Computed values

Formula; Symmetry; Method; Remark; Result
YFe3; R-3m, No. 166; r²SCAN; -; total spin moment per formula unit 6.47 μB
BaEu3Ti4O10; I4/mmm, No. 139; HSEsol; another spin order may be lower; total magnetic moment 21.30 μB/formula unit
Cs2CuTaSe4; Fddd; r2SCAN+rVV10; -; net magnetic moment 0.00 μB per formula unit
W2MoCrN4; P-62m, No. 189; vdW-DF2; -; total magnetization 0.12 μB per formula unit
PtBe; R-3m, No. 166; r²SCAN; -; net magnetisation per formula unit 0.00 μ_B
LuSc2Tc; Fm-3m, No. 225; r2SCAN+rVV10; -; total magnetic moment per formula unit 0.00 μB
MoNiAl4; F222, No. 22; r²SCAN; -; magnetic moment per formula unit 0.00 μB
alpha-cobalt diiodide; -; revTPSS; "it relaxed far from the starting structure; in its own antiferromagnetic order"; net magnetic moment 0.00 μB per formula unit